r2SCAN+rVV10 gives MoBi₂S [#12] an electric field gradient (EFG) V_zz at molybdenum nuclei of -3.97 ×10²¹ V/m², a η of the EFG at Mo of 0.48, a modulus of the molybdenum nuclear quadrupole coupling e²Qq/h of 2.11 MHz, a frequency of the uppermost Mo NQR line of 0.608 MHz, an electric field gradient (EFG) V_zz at sulfur nuclei of -3.36 ×10²¹ V/m² and a η of the EFG at S of 0.04.